Simulation summary

Task: estimate the DFT-r2SCAN result for GdPtSn in No. 62.
Answer: magnetic moment 0.00 μB/atom

Task: estimate the DFT-r2SCAN result for Tl₃Cu₂ZnF₉ in No. 164.
Answer: magnetic moment 0.13 μB/atom

Task: estimate the r2SCAN+SOC result for cubic double perovskite Ba₂FeMoO₆.
Answer: magnetic moment 0.40 μB/atom
As measured, it has a saturation moment per atom of 0.3 μB (double perovskite, polycrystal, high-field value, low temperature, SQUID magnetometry).

Task: estimate the r2SCAN+U result for Cs₂KCeBr₆ in No. 225.
Answer: magnetic moment 0.10 μB/atom